r2SCAN run on Pd2Si (P-62m), wavelength: 633, thickness: 10 finished: b* (yellowness/blueness) = -5, C* (CIE L*C*h) = 5, solar absorptivity of a planar surface = 46 %, light transmittance τv of a layer of thickness 10 nm under daylight illumination = 21 %, spectral bandwidth of optical hyperbolicity = 0.00 eV, variation of reflectance R with polarisation at 633 nm = 7 points